Simulation summary

Calculations on CaMg3Rh (space group P21/m) with r2SCAN yield a number of 4d electrons per rhodium atom in filled states of 9.1 and a mean energy of the filled rhodium 4d states measured from the Fermi level of -1.94 eV.
With r²SCAN+rVV10, we obtain for Tl5Mg3Br12 (thallium magnesium bromide) (space group P-62m) an imaginary part of the interband dielectric function at 3 eV of 0.22 and an imaginary part of the interband dielectric function at 5 eV of 4.1.
With r2SCAN, we obtain for the (201) melilite-type Y2Be2GeO7 surface a surface energy per unit area of 1.33 J m-2.
Calculations on the Zr-Pd-Bi compound ZrPd15Bi4 (space group P4/mmm) with r2SCAN yield a ρλ along the worst axis of 28.4 ×10⁻¹⁶ Ω m².
Calculations on electrons in TaCl4 (space group C2/m) with r²SCAN with spin–orbit coupling (remark: The undoped crystal's own electrons and holes change the coefficient by 10 μV/K or more up to 10¹⁸ per cm³ at 900 K, and the second set's often at heavier doping and lower temperature too. Those values hang on the gap, and on giving electrons and holes the same relaxation time. r2SCAN usually makes a gap too narrow. HSE06 gives these bands a gap of 2.09 eV) yield a peak relaxation-time-normalized power factor at room temperature of 7.4 ×10¹⁰ W/(m K² s), a peak relaxation-time-normalized power factor at 600 K of 12 ×10¹⁰ W/(m K² s) and a peak relaxation-time-normalized power factor at 900 K of 13 ×10¹⁰ W/(m K² s).
With r²SCAN+U, we obtain for MgV5O12 (magnesium vanadium oxide) (space group P1) a Curie–Weiss temperature of 125 K.
With r2SCAN, we obtain for BaRu2BP (space group I4mm) an EFG tensor eigenvalue V_zz for Ba of -18.5 ×10²¹ V/m², a Ba quadrupolar asymmetry parameter η_Q of 0.00, a magnitude of C_Q(Ba) of 106 MHz, a max. NQR freq. (Ba) of 52.8 MHz, an EFG tensor eigenvalue V_zz for Ru of 12.4 ×10²¹ V/m² and a Ru quadrupolar asymmetry parameter η_Q of 0.17.
With r²SCAN+U, we obtain for ScCrTeO6 (space group P-31c) (at 600 K) a phonon frequency below which 50% of the heat is carried for a grain size of 100 nm of 108 1/cm and a phonon frequency below which 90% of the heat is carried for a grain size of 100 nm of 284 1/cm.
With the study of a defect (r²SCAN+rVV10, along one configuration coordinate), we obtain for the Bi_Ge defect in Ag2HgGeTe2S2 (space group C2) a full width at half maximum of the defect emission at room temperature of 0.33 eV and a Huang–Rhys parameter S of the defect center of 42.7.
Calculations on ScBiSe (scandium bismuth selenide) (space group P4/nmm) with rev-vdW-DF2 yield a DOS within ~0.4 eV of E_F of 0.514 states/eV per atom.
With r²SCAN+rVV10, we obtain for In2Se3 (space group I41/amd) an average Bader charge of In of 1.23 e and an average Bader charge of Se of -0.82 e.
Calculations on Y3O4Br (space group Cmcm) with r2SCAN yield a heat capacity per unit mass at constant volume and 298 K of 0.401 kJ/(kg K).
With PBEsol, we obtain for ordered BaIrAl0.5In3.5 (space group P2/m) a DOS within ~0.4 eV of E_F of 0.342 states/eV per atom, a polycrystalline shear modulus in the Voigt-Reuss-Hill approximation of 34.26 GPa, a modulus of elasticity (Hill average) of 86.48 GPa, a maximum phonon frequency at Γ (simulation cell) of 430.7 1/cm, an energy of mixing ΔE_mix (reference states: BaIrIn4 and BaIrAl4, both in space group Pmma) of -32.98 meV per atom and a ν_VRH of 0.262.
Calculations on ordered In0.6Ga0.4P0.8Sb0.2 (space group R3m) (-0.8% biaxial strain in the (0001) plane) with PET-OMAD-S (machine-learned potential) yield a lowest q = 0 optical phonon frequency ν_opt (minus sign if imaginary) of 27.12 1/cm.
With r²SCAN+rVV10 with HSE06 band edges, we obtain for N on O's site in In2MoO4(TeO3)2 (space group P21/c) (site 4e at 0.08 0.05 0.33, in the growth that favours it most) a formation energy ΔE_f with the Fermi level at the center of the bandgap of 3.11 eV.
Calculations on conduction-band electrons in P2O5 (space group Fdd2) with r²SCAN with spin–orbit coupling yield a thermopower at 900 K for a doping level of 1e+18 cm⁻³ of -560 μV K⁻¹, a thermopower at 900 K for a doping level of 1e+19 cm⁻³ of -363 μV K⁻¹ and a thermopower at 900 K for a doping level of 1e+20 cm⁻³ of -178 μV K⁻¹.